DFT results

Within r²SCAN shifted to the HSE06 gap, Rb2In2B2P4O16(OH)2 (space group P-1, #2) is found to have a direct absorption onset at α = 1 μm⁻¹ of 6.92 eV, a calculated onset–gap separation (E_onset − E_gap) of 0.65 eV, a direct absorption onset at α = 10 μm⁻¹ of 7.62 eV, a linear absorption coefficient (direct transitions, 589 nm) of 0.00 per μm and a η_max of an ideal 0.5 μm thick solar cell (direct transitions only) of 0.0 %.
Cs2ZnPH (space group P2_1/m, #11) was studied in r²SCAN+rVV10, where its V/N equals 29.3 Å3/atom.
BaSm2NiO5 (space group Immm, #71) was studied in r²SCAN+U, where its shortest Ni–O distance equals 1.90 Å, its shortest Sm–O distance equals 2.32 Å and its shortest Ba–O distance equals 2.93 Å.
Within r²SCAN+rVV10, Rb5AgAs2 (space group P6_3/mmc, #194) is found to have a hydrostatic pressure coefficient of the energy gap of 98.8 meV/GPa, a calculated ∂Eg/∂(ln V) of -1.68 eV, a calculated direct-gap volume deformation potential aV of -2.40 eV and a bulk modulus of 17.0 GPa.
Within r²SCAN+U shifted to the HSE06 gap, AcCoRhO6 (space group P312, #149) is found to have a long-wavelength index of refraction of 3.23, a high-frequency dielectric constant of 10.4, a refractive index at 589 nm of 1.25, a static electronic birefringence of 0.338, a double refraction for 589 nm light of 0.525 and a direct absorption onset at α = 1 μm⁻¹ of 1.10 eV.
C6H18Cr2N12 (space group R-3, #148) was studied in hybrid DFT (HSE06), where its calculated bandgap energy equals 4.68 eV.
Holes in the valence band of CuHg2GaS4 (space group I-4, #82) was studied in r²SCAN with spin–orbit coupling (remark: The undoped crystal's own electrons and holes change the coefficient by 10 μV/K or more up to 10¹⁸ per cm³ at 300 K, up to 10²⁰ at 600 K and up to 10²⁰ at 900 K, and the second set's often at heavier doping and lower temperature too. Those values, of which some even have their sign reversed, hang on the gap, and on giving electrons and holes the same relaxation time. r2SCAN usually makes a gap too narrow. HSE06 gives these bands a gap of 0.97 eV), where its S (900 K, doping 1e+18 cm⁻³) equals -89 uV/K, its S (900 K, doping 1e+19 cm⁻³) equals -45 uV/K, its S (900 K, doping 1e+20 cm⁻³) equals 269 uV/K and its S (900 K, doping 1e+21 cm⁻³) equals 176 uV/K.
Within r²SCAN+rVV10, ZnBeTe2 (space group Cm, #8) is found to have a 1D u_rms(Zn) at 0 K of 0.048 Å, a 1D u_rms(Be) at 0 K of 0.072 Å and a 1D u_rms(Te) at 0 K of 0.038 Å.
YNiZnSi2 (space group I-4m2, #119) was studied in DFT (r2SCAN), where its 4d-projected local density of states at the Fermi level per eV per yttrium atom equals 0.35, its 3d-projected local density of states at the Fermi level per eV per nickel atom equals 0.29, its 3d-projected local density of states at the Fermi level per eV per zinc atom equals 0.011 and its 3p-projected local density of states at the Fermi level per eV per silicon atom equals 0.16.
Within DFT (r2SCAN), AuSb2Se (space group C2/m) is found to have a principal EFG component Vzz at the Sb site of 5.81 ×10²¹ V/m², a η of the EFG at Sb of 0.00, a magnitude of the Sb quadrupole coupling constant of 76.3 MHz, a highest Sb NQR frequency of 22.9 MHz, a principal EFG component Vzz at the Se site of 2.70 ×10²¹ V/m² and a η of the EFG at Se of 0.82.
Within DFT (PBEsol), Ga2Al4N5P (space group P3m1) is found to have an E_f of -0.89 eV atom⁻¹.
Within hybrid DFT (HSE06), Ba3SrCa2Mo2O12 (space group P-4m2, #115) is found to have a calculated band gap with SOC of 3.43 eV.
Within hybrid DFT (HSE06), Cu2V6O15 (space group P-1, #2) is found to have a calculated bandgap energy of 0.00 eV.
Within MACE-MPA-0 (machine-learned potential), Ba2BiSb2 (space group Immm, #71) is found to have an E_f of -0.85 eV atom⁻¹.
Within HSE06+D3, methane (space group C2/c, #15) (under an applied pressure of 2 GPa) is found to have a V/N of 7.1 Å3/atom.
InAs/MgSe on InAs0.625P0.375(110) was studied in HSE06 with spin–orbit coupling (remark: this method failed a lab check: barrier for electrons), where its Ec(MgSe) - Ec(InAs) equals 1.19 eV.
Pd5Ag4Au (space group P4/mmm, #123) was studied in DFT (r2SCAN), where its density of states at the Fermi energy equals 0.39 per eV per atom.
Cu2AuTe6 (space group P-31m) was studied in DFT-LDA, where its DOS near EF (about ±0.2 eV) equals 0.474 states/eV per atom.
Within r²SCAN+rVV10, a randomly mixed alloy of In2Se2.889O0.111 (space group P6_1, #169) is found to have an alloy formation energy relative to the end members of 6.1 meV per atom, a regular-solution coefficient of the mixing energy of 0.284 eV per shared site, a density of 5.37 g cm⁻³ and a (V − V_Vegard)/V_Vegard of -0.1 %.
Within PET-OMat-S (machine-learned potential), Cu2ZnZrSe4 (space group Ama2, #40) is found to have a V/N of 21.8 Å3/atom.
Within DFT (r2SCAN), Lu6WO12 (space group R-3, #148) (temperature: 600 K) is found to have a κL along a in a single 100 nm grain of 1.7 W/m-K, an intragrain lattice thermal conductivity along b for a grain size of 100 nm of 1.7 W/m-K and a c-axis lattice thermal conductivity of a single 100 nm grain of 2.1 W/m-K.
Within r²SCAN with spin–orbit coupling, holes in HoCuPb (space group P63mc) (remark: The undoped crystal's own electrons and holes change the coefficient by 10 μV/K or more up to 10²⁰ per cm³ at 300 K, up to 10²⁰ at 600 K and up to 10²¹ at 900 K, and the second set's often at heavier doping and lower temperature too. Those values, of which some even have their sign reversed, hang on the overlap, and on giving electrons and holes the same relaxation time. r2SCAN can close a real gap. In the DFT code and without spin-orbit coupling, HSE06 gives these bands no gap) is found to have a S (300 K, doping 1e+18 cm⁻³) of -15 uV/K, a S (300 K, doping 1e+19 cm⁻³) of -15 uV/K, a S (300 K, doping 1e+20 cm⁻³) of -15 uV/K and a S (300 K, doping 1e+21 cm⁻³) of 6 uV/K.
Within DFT (r2SCAN), Y8NSe3S4 (space group R-3m, #166) is found to have a density of states at the Fermi energy of 0.35 per eV per atom.
MgAu2SnTe4 (space group I-4, #82) was studied in hybrid DFT (HSE06), where its E_f equals -0.35 eV atom⁻¹.
thulium orthochromite (space group Pnma, #62) was studied in r²SCAN+U and HSE06, where its static dielectric constant ε0 equals 15.4.
a (100)-oriented Li2MgTiO4 surface (space group I-4m2, #119) (8.1 Å thin film) was studied in r²SCAN+D3(BJ)-ATM, where its surface IP equals 6.04 eV.
CaHg3F8 (space group Pm-3m, #221) was studied in DFT (PBEsol), where its VRH shear modulus G equals 21.30 GPa, its Young's modulus (Voigt–Reuss–Hill average) equals 59.60 GPa, its highest Gamma-point phonon wavenumber of the calculated cell equals 370.3 cm⁻¹, its ΔE_mix vs. Fm-3m CaF2 and Fm-3m HgF2 equals 0.158 meV per atom, its VRH Poisson's ratio equals 0.399 and its polycrystalline P-wave velocity equals 4.023 km/s.
Within DFT (r2SCAN), a neutral vacant antimony site (Va_Sb) in Bi2Sb2Te3 (space group R-3m, #166) (28-atom supercell) is found to have a calculated E_LUMO − E_HOMO of 0.000 eV.
Mg2Tl (space group P-62m, #189) was studied in PBEsol with spin–orbit coupling, where its TCR at 300 K equals 0.35 % per K, its ρ(77 K) equals 4.6 micro-ohm cm, its ρ_wire (8 nm, 300 K, best of three axes) equals 22 micro-ohm cm, its electronic mean free path λ at T = 300 K weighted by contribution to the current equals 7.6 nm, its transport relaxation time τtr (Drude model, 300 K) equals 8.0 fs and its Wiedemann–Franz electronic thermal conductivity at 300 K equals 33 W/m-K.
CASN (space group P2_1, #4) (temperature: 300 K) was studied in DFT (r2SCAN), where its phononic part of the thermal conductivity for heat flow along the crystallographic a axis equals 20 W/m-K, its lattice contribution to the b-axis thermal conductivity equals 24 W/m-K and its lattice thermal conductivity along [001] equals 21 W/m-K.
TlCeCdBr6 (space group P-31c, #163) was studied in r²SCAN+U, where its magnitude of ms(Ce) with SOC equals 1.00 Bohr magnetons and its total spin magnetization with SOC equals 0.99 μB per formula unit.
A freestanding sheet of Ca2PbI6 (space group P-31m, #162) (1-layer slab) was studied in MACE-MPA-0+D3(BJ) (machine-learned potential), where its cleavage energy equals 0.18 J/m².